Formula, Space group, Theory, Result
ZrNiSi2, Cmcm, MACE-MPA-0 (machine-learned potential), unit-cell volume 235.9 Å³; number of formula units Z 4; volume per atom 14.74 Å³
La3Co2, R-3c, r²SCAN, unit-cell volume (hexagonal axes) 803.1 Å³; number of atoms in the cell 30